Computed values

In1 La12 Ru6 (Im3̄, no. 204) by r2SCAN → L* value 81, a* (CIELAB colour) 2, CIELAB b* 2, metric chroma C*ab 2